With DFT-r2SCAN, we obtain for Se5V2 in C2/c (remark: doubtful) a volume of the unit cell of 609.9 Å³ and a number of formula units Z of 4. With DFT-r2SCAN, we obtain for wurtzite MgSe a volume of the unit cell of 104.7 Å³, a number of formula units Z of 2 and a volume per atom of 26.19 Å³. With DFT-PBEsol, we obtain for SiS2 in P6322 a volume of the unit cell (12 atoms) of 332.4 Å³. With DFT-PBE, we obtain for Si3TiV4 in I4/mcm a volume of the unit cell of 429.5 Å³ and a number of atoms in the cell of 32. With MACE-MPA-0 (machine-learned potential), we obtain for FeNiPt2 in P4/mmm a volume of the unit cell (Z = 1) of 55.12 Å³. With DFT-PBEsol, we obtain for CuNi2Pt3 in P4/mmm a volume of the unit cell of 77.91 Å³ and a number of formula units Z of 1. With r2SCAN+U, we obtain for Ra2PtPuO6 in Fm-3m a volume of the unit cell (40 atoms) of 614.8 Å³ and a volume per atom of 15.37 Å³. With DFT-PBEsol, we obtain for CaCuAs in P4/nmm a volume of the unit cell (6 atoms) of 112.9 Å³ and a volume per atom of 18.82 Å³. Calculations on Hf3TiO8 in Pmm2 with r2SCAN+D3(BJ) yield a volume of the unit cell of 128.8 Å³ and a number of formula units Z of 1. With DFT-r2SCAN, we obtain for BiCa2O7Sb in Imma a volume of the unit cell (Z = 4) of 594.4 Å³. Calculations on 1T-TiS2 in P-3m1 with vdW-DF-cx yield a volume of the unit cell of 55.47 Å³ and a number of atoms in the cell of 3. Calculations on HfO3Zn in C2/m with DFT-PBE yield a volume of the unit cell of 255.1 Å³, a number of atoms in the cell of 20 and a volume per atom of 12.75 Å³. Calculations on Al2GaIn3P6 in P3m1 with PET-MAD-S 1.6+D3(BJ) (machine-learned potential) yield a volume of the unit cell of 272.4 Å³ and a number of atoms in the cell of 12. With SevenNet-0 (machine-learned potential), we obtain for CZr3 in P6322 a volume of the unit cell of 153.4 Å³ and a number of atoms in the cell of 8. Calculations on Pb3CdS2Se2 in R-3m with r2SCAN+rVV10 yield a volume of the unit cell (hexagonal axes, Z = 3) of 619.6 Å³. With DFT (LDA), we obtain for CF4 phase II (remark: doubtful: the pseudopotential, basis or grid may have caused an error) a volume of the unit cell of 216.0 Å³ and a number of formula units Z of 4. With MACE-MPA-0 (machine-learned potential), we obtain for ordered Hf0.5Zr0.5TaO4 in I-4 a volume of the unit cell (24 atoms) of 275.1 Å³. Calculations on Pd with DFT-r2SCAN yield a volume of the unit cell of 59.71 Å³ and a number of atoms in the cell of 4. Calculations on 1T-CrTe2 with rVV10 yield a volume of the unit cell of 79.96 Å³ and a number of formula units Z of 1. Calculations on Cs2Mo2O7 in P21/c with r2SCAN+rVV10 yield a volume of the unit cell (Z = 2) of 367.6 Å³. Calculations on ordered Hf0.875Zr0.125O2 in P-1 with DFT-r2SCAN yield a volume of the unit cell of 555.4 Å³ and a number of atoms in the cell of 48. Calculations on Fe4(OH)F7 in P1 with r2SCAN+U yield a volume of the unit cell (Z = 1) of 137.9 Å³. Calculations on O3Sr2Ti in Immm with DFT-r2SCAN yield a volume of the unit cell (Z = 2) of 183.4 Å³. Calculations on MoNb3W2 in P4mm with PET-OMAD-S (machine-learned potential) yield a volume of the unit cell (6 atoms) of 98.92 Å³.